First-principles data

Task: estimate the PBEsol result for monoclinic Cr₅Te₆Se₂ (C2/m).
Answer: electronic density of states near the Fermi level (within about 0.4 eV) 0.432 states/eV per atom, spin polarization near the Fermi level 69.36 % and largest single-site spin moment (m_max) 2.771 μ_B

Task: estimate the r²SCAN+rVV10 result for rhombohedral La₄P₂Te (R3̄m).
Answer: crystal density 5.54 g/cm³

Task: estimate the r2SCAN result for tetragonal PdAgSn (P4/nmm).
Answer: shortest Pd–Sn distance 2.77 Å and NN Ag–Ag separation 2.83 Å

Q: What does r2SCAN give for orthorhombic Sc₈Ru₂Au (Imm2)?
A: The mean atoms-in-molecules (AIM) basin volume for Sc is 13.3 Å³, the mean atoms-in-molecules (AIM) basin volume for Ru is 40.1 Å³ and the mean atoms-in-molecules (AIM) basin volume for Au is 39.4 Å³.

Q: What does r2SCAN give for orthorhombic BaPtSn₂ (Cmcm)?
A: The unscreened plasma energy of the conduction electrons is 4.01 eV, the smallest eigenvalue of the unscreened plasma frequency tensor is 2.86 eV, the energy of the lowest plasmon mode is 11.50 eV, the solar absorptance α_s (opaque) is 50 %, the daylight transmittance of a 10 nm film is 32 % and the hyperbolic bandwidth is 0.00 eV.

Q: What does r2SCAN give for ScHf2Co9 (R-3m)?
A: The density of states at the Fermi level with spin-orbit coupling is 0.99 per eV per atom and the E_coh (SOC) is 5.00 eV atom⁻¹.

Q: What does r²SCAN+rVV10 give for a neutral Cu interstitial defect in triclinic Pb₇Bi₄Se₁₃ (P1̄) (48-atom cell, from the pure elements) (remark: doubtful: it includes the strain energy of another functional's geometry)?
A: The formation energy is 1.05 eV.

Q: What does PET-OMat-S (machine-learned potential) give for monoclinic La₃YO₆ (Cm)?
A: The cell volume per atom is 15.9 Å³/atom.

Task: estimate the r2SCAN result for hexagonal TaV₅ (P6₃/mmc).
Answer: reflectance (λ = 450 nm) 59 %, reflectance (λ = 550 nm) 66 %, reflectance (λ = 633 nm) 65 % and reflectance (λ = 650 nm) 64 %

Task: estimate the r2SCAN result for tetragonal NbAuZn (I4mm).
Answer: unscreened plasma frequency 5.29 eV, square root of the mean-square Fermi velocity 7.40 ×10⁵ m/s, electrical resistivity times electron MFP 13.6 ×10⁻¹⁶ Ω m², minimum unscreened plasma frequency 4.34 eV, maximum plasma frequency 5.70 eV and product of bulk resistivity and mean free path (ρ_0λ) along the optimal axis 11.6 ×10⁻¹⁶ Ω m²

Task: estimate the HSE06 result for hexagonal Nb₄ZnC₂P (P6̄m2).
Answer: electronic density of states near the Fermi level (within about 0.4 eV) 0.248 states/eV per atom

Task: estimate the Stillinger-Weber (force field) result for Hg7Se6Te (R3m) (at 0.5 GPa) (remark: without LO-TO splitting).
Answer: highest phonon wavenumber at q = 0 (without LO–TO splitting) 216 cm-1

Task: estimate the r2SCAN result for orthorhombic V₆FeRu (Cmmm).
Answer: magnetic polarization J 0.032 T and P(E_F) 17 %

Q: What does r2SCAN give for monoclinic Pd₃Pt₂Au₄ (C2/m)?
A: The reflectance (λ = 450 nm) is 58 %, the reflectance (λ = 550 nm) is 62 %, the reflectance (λ = 633 nm) is 66 % and the reflectance (λ = 650 nm) is 67 %.

Task: estimate the r2SCAN result for monoclinic La₂Cu₂In₃ (C2/m).
Answer: ε″ (interband, 3 eV) 11 and ε″ (interband, 5 eV) 6.8

Q: What does HSE06+SOC give for trigonal TiMo₂Se₄S₂ (P3m1)?
A: The intrinsic electrical conductivity divided by the relaxation time at 300 K is 1.3 ×10¹⁸ per Ω m s, the intrinsic electrical conductivity divided by the relaxation time at 600 K is 3.9 ×10¹⁸ per Ω m s and the intrinsic electrical conductivity divided by the relaxation time at 900 K is 7.2 ×10¹⁸ per Ω m s.

Task: estimate the r2SCAN result for orthorhombic PdPt₂Bi (Imma).
Answer: mean imaginary dielectric constant ε₂ due to interband transitions at wavelengths of 800 to 2500 nm 41

Q: What does r2SCAN give for trigonal RbKCeF₆ (P3̄1c)?
A: The K quadrupolar coupling constant C_Q (absolute value) is 2.49 MHz, the max. NQR freq. (K) is 1.25 MHz, the Ce-site V_zz is 13.4 ×10²¹ V/m², the η of the EFG at Ce is 0.00, the F-site V_zz is 2.30 ×10²¹ V/m² and the η of the EFG at F is 0.20.

Task: estimate the r2SCAN result for monoclinic EuAsO₂Cl (P2₁/m).
Answer: energy above the convex hull 104 meV per atom, cohesive energy 4.54 eV atom⁻¹ and crystal density 4.96 g/cm³

Q: What does r2SCAN give for rhombohedral Ca₃MgPt₈ (R3m)?
A: The unscreened plasma frequency is 4.18 eV, the square root of the mean-square Fermi velocity is 4.46 ×10⁵ m/s, the electrical resistivity times electron MFP is 13.5 ×10⁻¹⁶ Ω m², the minimum unscreened plasma frequency is 4.07 eV, the maximum plasma frequency is 4.23 eV and the product of bulk resistivity and mean free path (ρ_0λ) along the optimal axis is 13.3 ×10⁻¹⁶ Ω m².

Task: estimate the WC result for Sc4Au6CuAg (I4mm) (remark: doubtful: it includes the strain energy of another functional's geometry).
Answer: alloy formation enthalpy from the P4mm parent compounds Sc₂Au₃Ag and Sc₂Au₃Cu 6.451 meV per atom

Q: What does r²SCAN+U give for tetragonal CaCuF₄ (I4/mcm)?
A: The formation energy per atom is -3.09 eV atom⁻¹.

Q: What does HSE06+D3(BJ) give for orthorhombic AlIn₃O₄Cl₄ (Fmm2)?
A: The cell volume per atom is 17.9 Å³/atom.

Task: estimate the r²SCAN+rVV10 result for monoclinic FeSeS (P2₁/c).
Answer: cell volume per atom 14.8 Å³/atom

Q: What does r2SCAN give for rhombohedral Hf₃Zr₃NbN₈ (R3̄m)?
A: The formation energy per atom is -1.78 eV atom⁻¹.

Q: What does r²SCAN+rVV10 give for Si₁₄As₉Te₇₁S₆ glass (at.%) (remark: a learned potential made the glass)?
A: The mass per unit volume is 4.949 g/cm³, the E is 18.455 GPa, the average CN is 2.477, the average bond length is 2.621 Å and the formation energy per atom is 0.021 eV atom⁻¹.

Q: What does r2SCAN give for MgRh8 (I4/mmm)?
A: The Rh 4d orbital occupancy per atom is 8.2 and the barycentre of the filled part of the Rh 4d band referenced to the Fermi energy is -2.89 eV.

Task: estimate the HSE06 result for antisite Si on the O site in O₄₅.₄₅Hf₁₈.₁₈Si₁₈.₁₈N₁₈.₁₈ glass (mean over sites) (remark: this method failed its lab check in oxides; a learned potential made the glass).
Answer: effective correlation energy U_eff at q = +1 -0.72 eV, effective correlation energy U_eff at q = 0 1.12 eV and effective correlation energy U_eff at q = -1 -0.07 eV

Task: estimate the r2SCAN result for tetragonal LiAg₂VS₄ (I4̄2m).
Answer: energy above the convex hull 7 meV per atom, cohesive energy 3.72 eV atom⁻¹ and crystal density 3.84 g/cm³

Task: estimate the r²SCAN+rVV10 result for NH4B6PO10(OH)4·H2O (P-1).
Answer: average Bader charge of N -1.18 e, average Bader charge of H 0.59 e, average Bader charge of B 2.44 e, average Bader charge of P 3.92 e and average Bader charge of O -1.55 e

Task: estimate the r²SCAN+rVV10 with HSE06 band edges result for a N atom occupying a Te lattice site in monoclinic InGa₂Te₃ (C2/m) (site 4i at 0.15 0 0.05, in the growth that favours it most).
Answer: E_form at the VBM (q = +1) 2.67 eV, E_form at the VBM (q = 0) 2.68 eV and E_form at the VBM (q = -1) 2.91 eV

Q: What does r2SCAN give for Ti2Pt4Cu3 (C2/m)?
A: The Ti 3d orbital occupancy per atom is 2.8, the barycentre of the filled part of the Ti 3d band referenced to the Fermi energy is -2.66 eV, the Pt 5d orbital occupancy per atom is 9.0, the barycentre of the filled part of the Pt 5d band referenced to the Fermi energy is -3.82 eV, the Cu 3d orbital occupancy per atom is 9.7 and the barycentre of the filled part of the Cu 3d band referenced to the Fermi energy is -2.88 eV.